HSE06 run on In2GeS (R-3m) finished: electronic DOS in a window of about ±0.2 eV centered on the Fermi energy = 0.346 states/eV per atom, mean Fermi speed = 9.281 10⁵ m/s
LDA run on ZnPbTi4N2 (P-6m2), -0.8% biaxial strain in the (0001) plane finished: electronic DOS in a window of about ±0.2 eV centered on the Fermi energy = 0.589 states/eV per atom, E(ε) − E(0) = 1.178 meV atom⁻¹, average in-plane stress (tensile positive) = -1.637 GPa